r2SCAN+U gives orthorhombic Al1 Na1 Ni2 O4 (Cmmm, No. 65) a magnetic moment of 0.00 μB/formula unit. r2SCAN meta-GGA gives monoclinic Ba2 K1 O5 V1 (Cc, No. 9) a magnetic moment of 0.00 μB/formula unit. r2SCAN meta-GGA gives TiNb2Cu (P4/nmm) a magnetic moment of 0.00 μB/formula unit. r2SCAN meta-GGA gives Cs2FeSe2 (Ibam) a magnetic moment of 4.0 μB/formula unit.